GaAlBP3 (P3m1) by LDA → computed direct band gap 1.102 eV
Al₃InS₆ (Cm), ε_biax = +3% in the (001) plane, all other strains zero by CAM-B3LYP → computed direct band gap 6.309 eV